Calculated properties

LaLiNaScTe4 (#10) by r²SCAN+rVV10 (remark: doubtful: it includes the strain energy of another functional's geometry) => E_mix (ref. Li2LaScTe4 and Na2LaScTe4, both P2/m) -9.557 meV/atom